Formula & Symmetry & System & Method & Remark & Result & experimental value \\
\hline
Fm-3m Al(100) on Cm AlGa3N4(010) [wurtzite (11-20)], fit 2 & - & - & r2SCAN+rVV10 & this method failed a lab check: work of separation & work of separation 2.10 J m-2 & - \\
Cs₂NaMnF₆ & I4/mmm & - & r2SCAN+U & - & Curie temperature 0.76 K; molecular-field ordering temperature 1.1 K; paramagnetic Curie temperature θp 1.1 K; magnon bandwidth 0.41 meV; magnon stiffness 0.71 meV Å²; exchange stiffness 0.01 pJ/m & - \\
2H-AgCoO2 & P63/mmc & - & r2SCAN+U + SOC & - & intrinsic carrier conc. (T = 900 K) 2.2e+16 per cm³ & - \\
Li₃Sb & Fm3̄m & +1.2% shear deformation between [110] and [001] & HSE06 hybrid DFT & - & lowest q = 0 optical phonon frequency ν_opt (minus sign if imaginary) 163.5 cm⁻¹ & - \\
Sr₂CePtO₆ & C2/m & - & r2SCAN meta-GGA & - & number of electrons in occupied 2p states per O atom 4.9; VBM-referenced center of mass of the occupied O 2p partial DOS -2.86 eV & - \\
Ta₄NbV & C2/m & - & r2SCAN meta-GGA & - & DOS at EF with SOC 1.10 per eV per atom; spin-orbit-corrected cohesive energy E_coh 6.84 eV per atom & - \\
Mn9Co16Si7 & Fm-3m & - & r2SCAN meta-GGA & - & D_calc 7.74 g/cm^3; energy above the convex hull of competing phases 8 meV per atom; cohesive energy 4.74 eV per atom; Fermi-level density of states 0.30 per eV per atom & - \\
Na₂TiS₃ & C2/m & - & r2SCAN + SOC & - & spin-orbit-induced spin splitting in the valence band 0.00 meV; coefficient α of the SOC-induced valence-band spin splitting 0.00 eV Å; conduction-electron spin splitting 0.00 meV; conduction-band spin-splitting coefficient α 0.00 eV Å & - \\
Ta₂CoIrGe₂ & Pm & - & r2SCAN meta-GGA & - & cell volume per atom 17 Å3/atom & - \\
NaTiP2O7 & P21/c & - & r2SCAN+U & - & depth of the other spin channel's band edge below the valence band maximum 2.64 eV; opposite-spin conduction band edge above the CBM 0.64 eV & - \\
Ba₂Cu₂Al₃ & C2/m & - & r2SCAN meta-GGA & - & average interband dielectric loss factor ε″ over the 800–2500 nm band 28 & - \\
NbCoRhGa & F4̄3m & - & r2SCAN meta-GGA & - & local magnetic moment on Nb 0.09 μB; local magnetic moment on Co 1.68 μB; local magnetic moment on Rh 0.28 μB & - \\
BaSr₂RhO₅(100) & Immm & slab thickness = 5.7 Å & HSE06 hybrid DFT & doubtful & conduction band minimum below the vacuum level 2.8 eV & - \\
TiWAl6 & C2/m & Hf substituting for Ti, 1 in 6 & SCAN & doubtful: it includes the strain energy of another functional's geometry & energy of substitution 0.3 eV & - \\
Sb₂F₇ & P2₁/m & hole carriers & r2SCAN + SOC & - & peak relaxation-time-normalized power factor at 300 K 5.9 ×10¹⁰ W/(m K² s); peak relaxation-time-normalized power factor at 600 K 12 ×10¹⁰ W/(m K² s); peak relaxation-time-normalized power factor at 900 K 16 ×10¹⁰ W/(m K² s) & - \\
CsCeCrO₄ & Imma & - & r2SCAN+U & - & ΔHf -2.5 eV per atom & - \\
Sc₂GaBi & Cmcm & - & r2SCAN meta-GGA & - & L* value 75; a* (CIELAB colour) 0.00; CIELAB b* (+ yellow, − blue) 7; C* 7 & - \\
CoHF3 & P21/c & - & r2SCAN+U+rVV10 & - & Néel point 8.4 K; molecular-field ordering temperature 20 K; paramagnetic Curie temperature θp -24 K & - \\
MnAl & Pm3̄m & ε_[111] = +1.5%, uniaxial & r2SCAN meta-GGA & doubtful & elastic strain energy 1.711 meV per atom; applied uniaxial stress (σ > 0 for tension) 3.551 GPa & - \\
Y4NbN5 & I4 & (110) surface, 15.8 Å film & HSE06 hybrid DFT & - & calculated energy gap 0.0 eV & - \\
Sr₂CdIrO₆ & P2₁/c & - & r2SCAN shifted to the HSE06 gap & - & calculated energy difference ΔE (absorption onset minus band gap) 0.14 eV; photon energy at which the direct absorption coefficient reaches 10 μm⁻¹ 2.35 eV; direct contribution to the absorption coefficient at 589 nm 0.36 per μm; ideal solar cell efficiency for a 0.5 μm thick absorber with direct absorption only 18.4 % & - \\
Cu₂FeSc₃O₇ & R3m & - & r2SCAN+U, by a search for non-collinear orders & - & M_tot (noncollinear) 0.00 μB per formula unit & - \\
Fe–Sc–P–C metallic glass (65 at.% Fe, 11 at.% Sc, 18 at.% P and 6 at.% C) & - & - & r2SCAN meta-GGA & a learned potential made the glass & material density 6.20 g/cm^3 & - \\
PbC10N2H8Br2 & C2/m & electrons & r2SCAN + SOC & - & peak relaxation-time-normalized power factor at 300 K 5.0 ×10¹⁰ W/(m K² s); peak relaxation-time-normalized power factor at 600 K 5.3 ×10¹⁰ W/(m K² s); peak relaxation-time-normalized power factor at 900 K 4.4 ×10¹⁰ W/(m K² s) & - \\
La₃Y₂Pd₂ & C2/m & - & r2SCAN meta-GGA & - & stiffness coefficient c44 22.0 GPa; stiffness coefficient c55 11.8 GPa; stiffness coefficient c66 28.2 GPa; stiffness coefficient c15 -4.9 GPa; stiffness coefficient c25 -1.9 GPa; stiffness coefficient c35 -2.4 GPa & - \\
Lu₄CGa₂ & I4/mmm & - & HSE06 hybrid DFT & - & calculated energy gap 0.0 eV & - \\
chalcopyrite CdGeAs2 & I-42d & on the r2SCAN+rVV10 structure & r2SCAN0 & - & calculated minimum direct band gap 1.30 eV & band gap 0.55 eV (chalcopyrite) \\
Rh₂In₃ & P3̄m1 & ε_[0001] = -0.8%, uniaxial & HISS & - & cell volume per atom 19 Å3/atom & - \\
Cs2K3IrO6 & C2/m & - & r2SCAN shifted to the HSE06 gap & - & calculated energy difference ΔE (absorption onset minus band gap) 0.05 eV; photon energy at which the direct absorption coefficient reaches 10 μm⁻¹ 1.34 eV; direct contribution to the absorption coefficient at 589 nm 3.0 per μm; ideal solar cell efficiency for a 0.5 μm thick absorber with direct absorption only 26.0 % & - \\
Nd₃Ga & Pm3̄m & - & r2SCAN meta-GGA & - & λep 1.97; share of the total EPC constant due to the three lowest-frequency phonon branches 43 %; superconducting critical temperature Tc in the absence of 4f moments 12 K; SC transition temperature including gap anisotropy in the absence of 4f moments 12 K; McMillan superconducting critical temperature in the absence of 4f moments 10 K; Allen–Dynes Tc neglecting 4f magnetic moments 12 K & - \\
SrRh₄Bi₁₂ & Im3̄ & - & r2SCAN+rVV10 & - & interband ε2 at 0.5 eV 44; interband ε2 at 0.75 eV 26; interband ε2 at 1 eV 43; interband ε2 at 1.25 eV 40; interband ε2 at 1.5 eV 41; interband ε2 at 2 eV 31 & - \\
La₂Pd₄GaAs₃ & P4̄m2 & - & r2SCAN meta-GGA & - & resistivity–mean free path product along the worst axis 24.8 ×10⁻¹⁶ Ω m² & - \\